## CdGeCO [P3m1]
MACE-MPA-0 (machine-learned potential) results
conventional cell volume (Z = 1): 60.65 Å³

## MgSnN₂ (magnesium tin nitride) [P4₁2₁2]
r²SCAN results
volume of the conventional unit cell: 232.2 Å³
number of formula units Z: 4

## Ti₄Zr₃ [P6₃/m]
r²SCAN results
unit cell volume (14 atoms): 279.0 Å³

## TlCdF₃ (thallium cadmium fluoride) [I4/mcm]
r2SCAN+rVV10 results
unit cell volume: 331.6 Å³
number of formula units Z: 4

## MoHf₂ [I4/mmm]
PET-OMAD-S (machine-learned potential) results
conventional cell volume: 115.6 Å³
number of atoms in the cell: 6
volume per atom: 19.27 Å³

## ZnSiGeO₅ [C2/c]
r²SCAN results
volume of the conventional unit cell: 332.5 Å³
number of atoms in the cell: 32
volume per atom: 10.39 Å³

## Fe2Tl2As [Fmm2]
GGA-PBE results
conventional cell volume (Z = 4): 435.4 Å³

## AuAg [P-6m2]
GGA-PBE results
volume of the conventional unit cell (2 atoms): 35.95 Å³
volume per atom: 17.98 Å³

## Mn₂(SO₄)₃ (manganic sulfate) [P2₁/c]
r2SCAN+U results
cell volume V (68 atoms): 822.1 Å³

## Fe₂MnGe₃ [Cmmm]
HSE03 results
remark: doubtful
unit-cell volume: 194.6 Å³
number of atoms in the cell: 12

## Yb6O6SeS2 [P-31m]
r²SCAN results
unit cell volume (Z = 1): 234.1 Å³

## Ga₆NP₄As [P3m1]
GGA-PBEsol results
volume of the unit cell (12 atoms): 228.4 Å³

## diamond cubic tin
PET-OMat-S (machine-learned potential) results
volume of the unit cell (8 atoms): 294.6 Å³

## TiSSe [P63mc]
PBE+D3(BJ) results
volume of the unit cell: 118.3 Å³
number of formula units Z: 2

## Cu₂NiCoMoNb₃ [Pmm2]
r²SCAN results
unit cell volume (Z = 1): 115.6 Å³

## 8H-zinc sulphide
GGA-PBE results
volume of the conventional unit cell: 323.5 Å³
number of atoms in the cell: 16

## CrMnMgS₄ [C2/c]
r²SCAN results
unit cell volume (28 atoms): 534.0 Å³

## PdNi3GeSi3 [Pm]
GGA-PBEsol results
unit cell volume: 102.8 Å³
number of formula units Z: 1

## Cu₆Ag [R-3]
PET-MAD-S 1.6 (machine-learned potential) results
volume of the unit cell (hexagonal axes): 259.4 Å³
number of atoms in the cell: 21

## BiYLu₂O₆ [R3]
r²SCAN results
unit cell volume (hexagonal axes, Z = 3): 433.7 Å³

## SnTi₂TaSe₈ [P2/m]
r2SCAN+D3(BJ) results
volume of the conventional unit cell: 282.0 Å³
number of formula units Z: 1
volume per atom: 23.50 Å³

## Ca2LaNbO6 [C2/m]
r²SCAN results
volume of the unit cell: 286.2 Å³
number of atoms in the cell: 20

## BaSrHfTiO6 [F-43m]
MACE-MPA-0 (machine-learned potential) results
conventional cell volume (40 atoms): 543.3 Å³

## HfGe₂SiO₈ [Pm]
GGA-PBE results
cell volume V: 121.3 Å³
number of atoms in the cell: 12

## WSSe [Pnnm]
r2SCAN+D3(BJ) results
unit cell volume: 231.4 Å³
number of atoms in the cell: 12

## InNiTh [P-62m]
GGA-PBEsol results
unit-cell volume: 186.9 Å³
number of formula units Z: 3

## NbNa₂SbO₆ [R-3]
GGA-PBE results
conventional cell volume (hexagonal axes): 361.2 Å³
number of atoms in the cell: 30

## Mg3ScS4 [I4/mmm]
r²SCAN results
cell volume: 284.3 Å³
number of formula units Z: 2

## vaterite lutetium borate [C2/c]
r²SCAN results
unit cell volume: 626.4 Å³
number of formula units Z: 12

## TaPd2Pt [P4/mmm]
GGA-PBEsol results
cell volume V (4 atoms): 60.60 Å³

## Cd₃SSe₂ [P3m1]
PET-OMat-S (machine-learned potential) results
unit cell volume: 343.5 Å³
number of formula units Z: 2

## V₃BC₂ [Cmcm]
r²SCAN results
volume of the unit cell: 216.5 Å³
number of atoms in the cell: 24
volume per atom: 9.020 Å³